First-principles data

BiAsSeTe2 (R3m)
functional: PBE+D3(BJ)
unit-cell volume (hexagonal axes, 15 atoms): 423.4 Å³

Rb2Au3Tl (Pmma)
functional: DFT-r2SCAN
unit-cell volume: 356.5 Å³
number of atoms in the cell: 12

LiNi2O4 (Fd-3m)
functional: DFT-r2SCAN
unit-cell volume (56 atoms): 514.1 Å³

Na2Sn3GeTe6 (C2/m)
functional: DFT-r2SCAN
unit-cell volume: 721.9 Å³
number of atoms in the cell: 24

Rb3TaSe4 (Pnma)
functional: r2SCAN+rVV10
unit-cell volume (32 atoms): 1113 Å³
volume per atom: 34.79 Å³

Co3Pd (P-6m2)
functional: DFT-PBEsol
unit-cell volume (Z = 1): 46.34 Å³
volume per atom: 11.59 Å³

Ta5Zn18 (C2/m)
functional: DFT-r2SCAN
unit-cell volume (46 atoms): 696.9 Å³
volume per atom: 15.15 Å³

thortveitite-type Mg2As2O7 (C2/m)
functional: DFT-PBE
unit-cell volume: 271.9 Å³
number of atoms in the cell: 22